formula  symmetry  functional  result
VNiSi  F-43m  PBE  unit cell volume (Z = 4) 164.8 Å³
Ta₆OsSi₂  C2/c, monoclinic  PBE  cell volume (Z = 4) 605.2 Å³
Zn₄SiGeO₈  F-43m, cubic  rigid-ion Morse (force field)  volume of the conventional unit cell 544.9 Å³; number of formula units Z 4; volume per atom 9.731 Å³
Sr6CuZn5  Cmmm  r2SCAN  unit cell volume 691.0 Å³; number of atoms in the cell 24
LiOsGe  Pnma, orthorhombic  r2SCAN  unit-cell volume (12 atoms) 188.0 Å³
La₅PtSe₄  I4/mmm, tetragonal  HSE06  unit cell volume 562.0 Å³; number of atoms in the cell 20
Ta₂AlW₆Ti₃  Imm2, orthorhombic  r2SCAN+SOC  volume of the conventional unit cell (Z = 2) 391.2 Å³
KGaSe₂  I-42d, tetragonal  r2SCAN  volume of the conventional unit cell 461.9 Å³; number of formula units Z 4; volume per atom 28.87 Å³
CaBe₂AsP  P-3m1, trigonal  r2SCAN  volume of the unit cell (Z = 2) 168.3 Å³
CoGeNS2  Pmn21  r2SCAN+rVV10  unit cell volume 148.2 Å³; number of formula units Z 2; volume per atom 14.82 Å³
Rb₂AgRhCl₆  Fm-3m, cubic  r2SCAN+rVV10  volume of the conventional unit cell 989.6 Å³; number of atoms in the cell 40
V2P  Pnma  r2SCAN  unit cell volume 150.7 Å³; number of formula units Z 4
Sr2Hf2SiCl5  Immm  MACE-MPA-0 (machine-learned potential)  unit-cell volume (20 atoms) 489.0 Å³; volume per atom 24.45 Å³
Au₂RuO₅  Imma, orthorhombic  r2SCAN  unit cell volume 462.1 Å³; number of atoms in the cell 32; volume per atom 14.44 Å³
Cd3HgZnS5  R3m  r2SCAN+D3(BJ)-ATM  cell volume (hexagonal axes) 720.8 Å³; number of atoms in the cell 30
Sr₂AlIrS₅  P-1, triclinic  r2SCAN  conventional cell volume (36 atoms) 896.4 Å³